Computed values

Formula  Symmetry  Method  Remark  RPBE activation energy for N2* dissociation [eV]  RPBE activation energy for N2 dissociation from the gas phase [eV]  Dissociative chemisorption energy of N2 with fragments on neighbouring sites at the RPBE level [eV]  RPBE energy of the N2 dissociation transition state relative to the gas-phase molecule and clean surface [eV]
Ba4InO(010) surface  Cmcm, no. 63  RPBE  on (010), next to Ba and In  1.88  1.15  -0.21  1.15